* Ag2Zr(PO4)2 (P-3): r2SCAN ab-plane hole mass 8.5 mₑ, effective hole mass along the crystallographic c axis 2.7 mₑ
* RuTa3 (Immm): PET-MAD-S 1.6 (machine-learned potential) average volume per atom 16.7 Å^3/atom
* Sn3Co2Te3 (R-3): r2SCAN distance to the convex hull 0.0 meV per atom, cohesive energy 3.47 eV per atom, ρ_calc 7.46 g cm⁻³, ΔE_f with SOC -0.205 eV per atom [experimental value: CoSn1.5Te1.5 (alloy, trigonal, R-3): density 7.5 g/cm³ (calculated from X-ray cell)]
* C8H14O4 (P1), at 1 GPa: HSE06+D3(BJ) calculated electronic band gap 6.77 eV